Calculated properties

- CoFe2Ga2RhTi2 (space group P-4m2, #115): r²SCAN bare plasma frequency ωpl 0.68 eV, root mean square (RMS) electron velocity on the Fermi surface 2.16 ×10⁵ m/s, interconnect figure of merit ρλ 256 ×10⁻¹⁶ Ω m², minimum plasma energy ħω_p 0.61 eV, maximum plasma frequency 0.72 eV, best-axis ρλ 226 ×10⁻¹⁶ Ω m²